Computed values

N5OY8 (Cmmm) was studied in DFT-r2SCAN, where its volume of the conventional unit cell equals 471.3 Å³ and its number of atoms in the cell equals 28. AgAlPtRh (F-43m) was studied in TM, where its unit-cell volume (16 atoms) equals 239.0 Å³ and its volume per atom equals 14.94 Å³. Within DFT-r2SCAN, As2Na2NiRu (Ibam) is found to have a unit cell volume (Z = 4) of 439.0 Å³ and a volume per atom of 18.29 Å³. Within PET-OMat-S (machine-learned potential), B2 LaMg is found to have a volume of the conventional unit cell (Z = 1) of 62.52 Å³. NbMo5Pt2 (P-4m2) was studied in DFT-r2SCAN, where its cell volume equals 126.5 Å³ and its number of formula units Z equals 1. CHfSc2Sn (P4/mmm) was studied in PET-OMAD-S (machine-learned potential), where its cell volume V equals 89.29 Å³ and its number of formula units Z equals 1. Within DFT-r2SCAN, Ge4Hf3Pd4Zr (Cm) is found to have a unit cell volume of 420.4 Å³ and a number of formula units Z of 2. silver(I) tungstate (Fmm2) was studied in DFT-HSE06, where its unit-cell volume (Z = 4) equals 404.3 Å³. Within DFT-PBEsol, Mg6SiSn2 (Immm) is found to have a cell volume V (18 atoms) of 431.9 Å³. Al2Au2LaZn (P-3m1) was studied in DFT-PBEsol, where its unit cell volume equals 118.0 Å³ and its number of formula units Z equals 1. post-perovskite magnesium metagermanate was studied in DFT-PBEsol, where its conventional cell volume equals 184.2 Å³ and its number of atoms in the cell equals 20. Within LDA+U, CrNa4O8S (Amm2) is found to have a cell volume V (Z = 2) of 342.5 Å³.